Formula & Space group & Functional & Result \\
\hline
Gd2NiO4 & I4/mmm & r2SCAN+U shifted to the HSE06 gap & n(0) 2.16; electronic contribution to the dielectric constant 4.67; 589 nm refractive index 2.21; birefringence in the long-wavelength limit 0.091; optical anisotropy Δn (589 nm) 0.093; V-number 30 \\
In3BP4 & P-4m2 & TM & formation energy 0.1 eV/atom \\